LaAg<sub>3</sub>Al<sub>2</sub> (No. 191), (10-10) facet, top layer half a layer of LaAg, then Al; DFT (r2SCAN); mean in-plane tensile surface stress 1.1 N/m
Cu<sub>2</sub>MnSb (No. 123); DFT (r2SCAN); bare plasma frequency ω<sub>pl</sub> 4.49 eV; Fermi-surface rms average of v<sub>F</sub> 5.27 ×10⁵ m/s; ρ·λ 14.2 ×10⁻¹⁶ Ω m²; smallest principal plasma frequency 4.09 eV; maximum plasma frequency 5.19 eV; ρ × λ (best axis) 10.6 ×10⁻¹⁶ Ω m²
Hf<sub>4</sub>C<sub>2</sub>N (No. 12), (101) facet; DFT (r2SCAN); γ<sub>surf</sub> 2.19 J/m^2
Y<sub>3</sub>PtIn<sub>3</sub>Ge<sub>2</sub> (No. 189); DFT (r2SCAN); elastic modulus c<sub>11</sub> 115 GPa; elastic modulus c<sub>12</sub> 73.9 GPa; elastic modulus c<sub>13</sub> 56.4 GPa; elastic modulus c<sub>33</sub> 154 GPa; elastic modulus c<sub>44</sub> 59.6 GPa
Na<sub>2</sub>Zn<sub>2</sub>(C<sub>2</sub>O<sub>4</sub>)<sub>3</sub>·2H<sub>2</sub>O (No. 14); r²SCAN+rVV10; elastic modulus c<sub>46</sub> 1.8 GPa
Im-3m K(110) on P63/mmc WB2(0001); r²SCAN+rVV10; work of separation W<sub>sep</sub> 1.66 J/m^2; minimum interfacial distance 2.87 Å; work function difference (K minus WB<sub>2</sub>) -4.02 eV
SrCaSnGeSe<sub>4</sub> (No. 2); HISS (remark: doubtful: the cells may differ in a second way, such as a distortion that only some of them made, so their differences needn't come from the stated change); calculated energy band gap 1.51 eV
Li<sub>2</sub>SrNpBr<sub>8</sub> (No. 2); r²SCAN+U; distance to the convex hull 39 meV per atom; mass per unit volume 4.01 g/cc